DFT results

* La3Ga5 in Cmcm, no. 63: r²SCAN dNN(Ga–Ga) 2.60 Å, shortest La–Ga distance 3.17 Å
* C10H20N4O3 in P-1: r²SCAN+rVV10 ΔEf -0.26 eV atom⁻¹
* junction between In0.5625Al0.4375As0.75Sb0.25 and GaSb on a (001) InAs substrate: HSE06 + spin-orbit coupling conduction band offset ΔEc (positive if lower in In0.5625Al0.4375As0.75Sb0.25) 0.344 eV, valence band offset ΔEv (positive if lower in GaSb) -0.587 eV, calculated energy gap of In0.5625Al0.4375As0.75Sb0.25 0.853 eV, calculated energy gap of GaSb 0.610 eV
* AuPuF6 in P-1, no. 2: r²SCAN shifted to the HSE06 gap zero-frequency electronic refractive index 1.85, ε_inf 3.41, real part of the complex refractive index at 589 nm 1.94, long-wavelength Δn 0.232, Δn(589 nm) 0.358, E_onset (direct absorption, α = 1/μm) 2.53 eV
* (211)-oriented Ag2MgCl4 surface in Fd-3m, no. 227: r²SCAN+rVV10 specific surface energy 0.33 J m-2
* KLi2F3 in Immm, no. 71, +0.8% biaxial strain in the (010) plane: HISS lowest ω_opt(Γ) (< 0 if imaginary) 125.8 cm-1
* Sc3Ni2Ga3 in P-62m: r²SCAN energy width ΔE of the hyperbolic window 0.00 eV, average interband contribution to Im(ε) in the 800–2500 nm range 40
* AsSeBr in P2_1/m, no. 11: BEEF-vdW average volume per atom 30.0 Å3/atom
* PdSb2 (100) (Pa-3)/MgO (100) (Fm-3m) interface: r²SCAN+rVV10 with HSE06 band edges (remark: this method failed a lab check: a barrier's change between two metals on one substrate) n-type Schottky barrier height 4.73 eV, p-type Schottky barrier height 1.97 eV
* Ir2PdGa3 in P4/mmm, no. 123, +3% shear strain between [100] and [001]: MACE-MPA-0 (machine-learned potential) lowest ω_opt(Γ) (< 0 if imaginary) 33.72 cm-1
* Cs2LiCuCl4 in Fddd, no. 70: r²SCAN+rVV10 average QTAIM charge of Cs 0.86 e, average QTAIM charge of Li 0.89 e, average QTAIM charge of Cu 0.58 e, average QTAIM charge of Cl -0.80 e
* ordered Ta0.5Nb0.5Ni7 in P4/mmm, no. 123: r²SCAN N(EF) with SOC 0.76 per eV per atom, cohesive energy including spin-orbit coupling 4.99 eV atom⁻¹
* MnPa2MoO8 in I-4m2, no. 119: r²SCAN+U 3d orbital population per Mn atom (occupied states) 5.2, occupied Mn 3d band centre relative to the VBM -2.24 eV, 6d orbital population per Pa atom (occupied states) 1.5, occupied Pa 6d band centre relative to the VBM -4.74 eV, 5f orbital population per Pa atom (occupied states) 1.5, occupied Pa 5f band centre relative to the VBM -2.96 eV
* Ca2Pt3GeSi4 in P-4m2, no. 115: r²SCAN Ca 3d projected DOS at the Fermi level (states/eV per Ca atom) 0.30, Pt 5d projected DOS at the Fermi level (states/eV per Pt atom) 0.20, Ge 4s projected DOS at the Fermi level (states/eV per Ge atom) 0.15, Ge 4p projected DOS at the Fermi level (states/eV per Ge atom) 0.21, Si 3p projected DOS at the Fermi level (states/eV per Si atom) 0.37
* RbOH·H2O in P21/c: r²SCAN + spin-orbit coupling energy separation of the spin-split valence bands 0.00 meV, linear-in-k valence-band spin-splitting parameter 0.00 eV Å, conduction-electron spin splitting 0.00 meV, k-linear conduction-band spin-splitting coefficient 0.00 eV Å
* Na5MnZr2F15 in Cmcm, no. 63: r²SCAN+U mean Mn spin moment together with the spin it induces in its surroundings 5 Bohr magnetons
* 1L-PtTeS/1L-W0.25Mo0.75Te2: r²SCAN+rVV10 with HSE06 band edges (remark: unreliable, as it has next to no gap) conduction band offset ΔEc (positive if lower in W0.25Mo0.75Te2) -1.08 eV
* CdGa4Sb4Se in R3m, no. 160: r²SCAN + spin-orbit coupling (remark: The undoped crystal's own electrons and holes change the coefficient by 10 μV/K or more up to 10¹⁸ per cm³ at 600 K and up to 10¹⁹ at 900 K, and the second set's often at heavier doping and lower temperature too. Those values, of which some even have their sign reversed, hang on the gap, and on giving electrons and holes the same relaxation time. r2SCAN usually makes a gap too narrow. HSE06 gives these bands a gap of 0.60 eV) intrinsic Saa(300 K) -185 μV K⁻¹, intrinsic Saa(600 K) -134 μV K⁻¹, intrinsic Saa(900 K) -149 μV K⁻¹, undoped c-axis Seebeck coefficient at room temperature -511 μV K⁻¹, undoped c-axis Seebeck coefficient at 600 K -294 μV K⁻¹, undoped c-axis Seebeck coefficient at 900 K -280 μV K⁻¹
* (100)-oriented Fe3Co surface in P4/mmm, no. 123: r²SCAN specific surface energy 2.66 J m-2
* wurtzite AlN in P63mc, electrons: r²SCAN + spin-orbit coupling S (300 K, doping 1e+18 cm⁻³) -343 μV K⁻¹, S (300 K, doping 1e+19 cm⁻³) -160 μV K⁻¹, S (300 K, doping 1e+20 cm⁻³) -44 μV K⁻¹
* Ti2AuGa3 in Imm2, no. 44: r²SCAN intraband plasma frequency 1.90 eV, r.m.s. Fermi speed 2.73 ×10⁵ m/s, resistivity–mean free path product (ρλ) 41.0 ×10⁻¹⁶ Ω m², lowest plasma frequency ωp 1.61 eV, Drude plasma energy (maximum over directions) 2.26 eV, ρλ product along the best axis 29.7 ×10⁻¹⁶ Ω m²
* AlSiP in P3m1, no. 156: r²SCAN total (electronic + ionic) dielectric constant 10.4
* Y2AlSiC in P21/m: r²SCAN elastic modulus c11 174 GPa, elastic modulus c12 58.6 GPa, elastic modulus c13 54.7 GPa, elastic modulus c22 195 GPa, elastic modulus c23 44.8 GPa, elastic modulus c33 148 GPa
* Sr16Cu7NiO28 in P1, no. 1: r²SCAN+U (remark: the magnetic order is undecided) maximum local moment m_max 0.94 Bohr magnetons, μ_0M_s 0.02 T, energetic preference for ferromagnetism over the lowest-lying alternative ordering -0.1 meV per magnetic atom